Q: What does HSE06 give for RbHg3Cl7 [C2/m]?
A: The theoretical Eg^dir is 3.57 eV, the theoretical E_gap with SO coupling is 3.45 eV and the theoretical minimum direct band gap with spin-orbit coupling is 3.56 eV.

Q: What does r2SCAN give for hexagonal Hf6CoP2 [P-62m]?
A: The B0 is 152 GPa.

Q: What does r2SCAN give for K3Cu3P2 [R-3m]?
A: The magnetic moment is 0.0 Bohr magnetons per atom.

Q: What does r2SCAN+U give for monoclinic SrGe2VO7 [C2]?
A: The Vzz at the Sr nucleus is -9.40 ×10²¹ V/m², the electric field gradient asymmetry η at the strontium nucleus is 0.71, the magnitude of CQ(Sr) is 69.3 MHz, the maximum strontium nuclear quadrupole resonance (NQR) frequency is 11.1 MHz, the Vzz at the Ge nucleus is -9.63 ×10²¹ V/m² and the electric field gradient asymmetry η at the germanium nucleus is 0.40.